GGA-PBE predicts that hafnium germanate [I4₁/amd] has a unit cell volume (24 atoms) of 286.8 Å³.
SevenNet-l3i5 (machine-learned potential) gives CSiO₄ [I4₁md] a unit cell volume (Z = 4) of 234.4 Å³.
r2SCAN+U predicts that ZnCrF₅ [C2/c] has a unit cell volume of 336.6 Å³, a number of atoms in the cell of 28 and a volume per atom of 12.02 Å³.
r²SCAN gives BaMn₂AsO₆ [Cm] a unit cell volume (20 atoms) of 253.2 Å³ and a volume per atom of 12.66 Å³.
r²SCAN predicts that Y₂PtAl₃ [P6₃/mmc] has a unit cell volume (12 atoms) of 231.6 Å³.
PET-OMat-S (machine-learned potential) predicts that BaSrMg₂Ge₂ [P4mm] has a unit cell volume of 168.9 Å³ and a number of formula units Z of 1.
SCAN predicts that LaRhIn₅ [P4/mmm] has a unit cell volume (7 atoms) of 167.4 Å³.
r²SCAN predicts that Sc₅Co₂ [C2/c] has a unit cell volume (28 atoms) of 549.9 Å³.